Calculations on Ga₈SbAs₇ in No. 216 with HSE06 with spin-orbit coupling yield a theoretical band gap of 0.84 eV.